Simulation summary

crystal	space group	theory	450 nm reflectance [%]	550 nm reflectance [%]	633 nm reflectance [%]	650 nm reflectance [%]
PtIn2	Fm-3m	r²SCAN	35	63	80	82
NpOs2	Fd-3m	r²SCAN	59	63	66	66